With DFT-PBE, we obtain for FePdSi2 (No. 4) a volume of the unit cell of 100.2 Å³ and a number of atoms in the cell of 8.

Calculations on YAgCu (No. 107) with r²SCAN+SOC yield a volume of the unit cell of 116.2 Å³, a number of atoms in the cell of 6 and a volume per atom of 19.37 Å³.